Calculated properties

C12H16FNO4 (space group P-1) by r²SCAN+rVV10 → shear modulus 6.3 GPa, Young's modulus 16.3 GPa, Poisson ratio 0.30, density 1.50 g/cm³, hydrostatic bulk modulus 12.7 GPa, universal anisotropy index 2.4
Y2Ni2Ag (space group P4/mbm) by DFT-r2SCAN → shear modulus 31.2 GPa, Young's modulus 83.6 GPa, Poisson ratio 0.34, density 6.96 g/cm³, hydrostatic bulk modulus 86.4 GPa, universal anisotropy index 0.23
Sr2ScGaO5 (space group Ima2) by DFT-r2SCAN → shear modulus 63 GPa, Young's modulus 162 GPa
Fe3Ni4Ir (space group C2/m) by DFT-r2SCAN → shear modulus 92.4 GPa, Young's modulus 242 GPa, Poisson ratio 0.31, density 10.6 g/cm³, hydrostatic bulk modulus 215 GPa, universal anisotropy index 1.3
Bi3Mn2O7 (space group P21) by r²SCAN+U → shear modulus 29.7 GPa, Young's modulus 74.2 GPa, Poisson ratio 0.25, density 8.05 g/cm³, hydrostatic bulk modulus 46.1 GPa, universal anisotropy index 0.77
TlSbO3 (space group P-31c) by r²SCAN+rVV10 → shear modulus 25.9 GPa, Young's modulus 64.8 GPa, Poisson ratio 0.25, density 7.21 g/cm³, hydrostatic bulk modulus 25.7 GPa, universal anisotropy index 3.6
YNb2Al4 (space group I4/mmm) by DFT-r2SCAN → shear modulus 82.1 GPa, Young's modulus 200 GPa, Poisson ratio 0.22, density 4.90 g/cm³, hydrostatic bulk modulus 120 GPa, universal anisotropy index 0.21
ZnIn2TeS3 (space group P3m1) by r²SCAN+rVV10 → shear modulus 15 GPa, Young's modulus 41 GPa
Sb3O7F (space group Cmmm) by r²SCAN+rVV10 → shear modulus 123 GPa, Young's modulus 310 GPa
K2Ag2ThTe4 (space group C2/m) by r²SCAN+rVV10 → shear modulus 15.0 GPa, Young's modulus 38.4 GPa, Poisson ratio 0.28, density 5.93 g/cm³, hydrostatic bulk modulus 29.0 GPa, universal anisotropy index 0.44
AgUVO6 (space group P21/c) by DFT-r2SCAN → shear modulus 21.2 GPa, Young's modulus 54.7 GPa, Poisson ratio 0.29, density 6.23 g/cm³, hydrostatic bulk modulus 18.9 GPa, universal anisotropy index 7.8
CsAg4Sb2 (space group R-3m) by r²SCAN+rVV10 → shear modulus 15 GPa, Young's modulus 40 GPa
CaLa2RuO6 (space group P21/c) by DFT-r2SCAN → shear modulus 48.7 GPa, Young's modulus 132 GPa, Poisson ratio 0.35, density 6.25 g/cm³, hydrostatic bulk modulus 148 GPa, universal anisotropy index 0.45
C4H8N2OS (space group P21/c) by r²SCAN+rVV10 → shear modulus 4.1 GPa, Young's modulus 11.2 GPa, Poisson ratio 0.36, density 1.45 g/cm³, hydrostatic bulk modulus 13.0 GPa, universal anisotropy index 12
La3Al2Ge2 (space group Immm) by DFT-r2SCAN → shear modulus 46.2 GPa, Young's modulus 112 GPa, Poisson ratio 0.22, density 5.57 g/cm³, hydrostatic bulk modulus 65.8 GPa, universal anisotropy index 0.34
Sc15Hf7Al13C28 (space group R3) by DFT-r2SCAN → shear modulus 123 GPa, Young's modulus 299 GPa
CrSnSe3 (space group P21/m) by r²SCAN+rVV10 → shear modulus 21.2 GPa, Young's modulus 54.0 GPa, Poisson ratio 0.27, density 5.78 g/cm³, hydrostatic bulk modulus 34.1 GPa, universal anisotropy index 2.8
Zr7S12 (space group P-1) by DFT-r2SCAN → shear modulus 36.6 GPa, Young's modulus 90.3 GPa, Poisson ratio 0.24, density 4.05 g/cm³, hydrostatic bulk modulus 53.8 GPa, universal anisotropy index 0.65
CdInSbSe (space group R3m) by r²SCAN+rVV10 → shear modulus 18.7 GPa, Young's modulus 49.7 GPa, Poisson ratio 0.33, density 5.61 g/cm³, hydrostatic bulk modulus 48.1 GPa, universal anisotropy index 0.91
lanthanum orthoferrite (LaFeO3) by r²SCAN+U → shear modulus 85 GPa, Young's modulus 219 GPa [expt.: Young's modulus = 213 GPa (ceramic)]
hexagonal La2O2S (space group P-3m1) by DFT-r2SCAN → shear modulus 52.7 GPa, Young's modulus 135 GPa, Poisson ratio 0.28, density 5.72 g/cm³, hydrostatic bulk modulus 104 GPa, universal anisotropy index 0.12 [expt.: density = 5.81 g/cm³ (hexagonal)]
Sr2Ni3IrGe4 (space group P-4m2) by DFT-r2SCAN → shear modulus 48.8 GPa, Young's modulus 125 GPa, Poisson ratio 0.28, density 7.90 g/cm³, hydrostatic bulk modulus 94.8 GPa
Sr(SH)I (space group P63mc) by r²SCAN+rVV10 → shear modulus 8 GPa, Young's modulus 22 GPa
YbRe3O12 (space group P63/m) by DFT-r2SCAN → shear modulus 9.0 GPa, Young's modulus 24.5 GPa, Poisson ratio 0.36, density 5.87 g/cm³, hydrostatic bulk modulus 26.7 GPa, universal anisotropy index 0.62